DFT results

Compound & Method & Maximum effective transverse piezoelectric stress constant of a clamped thin film [C/m2] & Largest piezoelectric energy harvesting (PEH) figure of merit [GPa] \\
\hline
ABW-type RbAlSiO$_{4}$ & r²SCAN & 0.39 & 2.6 \\